Simulation summary

crystal; space group; functional; result
YSe2; Immm; r²SCAN; "cell volume 309.7 Å³; number of formula units Z 4; volume per atom 25.81 Å³"
ZrSiS; P4/nmm; PET-MAD-S 1.6 (machine-learned potential); "volume of the unit cell 102.5 Å³; number of atoms in the cell 6"
Ba3GaTiN4; P-1; r²SCAN; unit cell volume (18 atoms) 362.7 Å³
Ga3PAs2; Imm2; r²SCAN; "unit cell volume 262.3 Å³; number of atoms in the cell 12"
BaCd2P2; C2/m; PBEsol; cell volume (10 atoms) 246.8 Å³
YMoSe3; P-1; r2SCAN+rVV10; "cell volume V (Z = 12) 1421 Å³; volume per atom 23.68 Å³"
MgHg2Te3; Cmc21; r2SCAN+D4; "volume of the conventional unit cell 827.6 Å³; number of atoms in the cell 24"
Fr4BiAsSb4; Fmm2; r²SCAN; cell volume V (40 atoms) 2054 Å³
Ag2CuSnS4; I-4; SevenNet-l3i5 (machine-learned potential); unit cell volume (16 atoms) 368.8 Å³
ZrSi; Fm-3m; rVV10; cell volume V (Z = 4) 159.8 Å³
CdAlAsSe; R3m; r2SCAN+rVV10; unit cell volume (hexagonal axes, 12 atoms) 301.3 Å³
MgZn2O3; Imm2; PBEsol; "volume of the conventional unit cell (Z = 2) 142.2 Å³; volume per atom 11.85 Å³"
Cs2Sc2SO3; R-3m; PW91; "conventional cell volume (hexagonal axes, 24 atoms) 664.1 Å³; volume per atom 27.67 Å³"
M'-LuTaO4; P2/c; SevenNet-l3i5 (machine-learned potential); conventional cell volume (Z = 2) 151.2 Å³
YPdP; P63/mmc; HISS; cell volume (Z = 2) 111.3 Å³
ZnGeTe2; R-3m; PET-MAD-S 1.6 (machine-learned potential); "conventional cell volume (hexagonal axes) 299.6 Å³; number of atoms in the cell 12; volume per atom 24.97 Å³"